r²SCAN run on Sc₆CN₂ (space group C2/m, no. 12), Cl in an interstitial position (Clᵢ) finished: binding energy of an extra chlorine atom to the host lattice = 3.03 eV, volume change on inserting one Cl atom = 12.3 Å^3, Δμ_tot of the cell upon incorporation of a single Cl atom = 0.00 μB